Simulation summary

compound & symmetry & method & exfoliation energy by the RPA [meV/Å²] \\
\hline
BiBr₂F & #71 & the RPA on parting layers (on PBEsol's orbitals, with r2SCAN+D4's spacing and relaxation) & 11.2 \\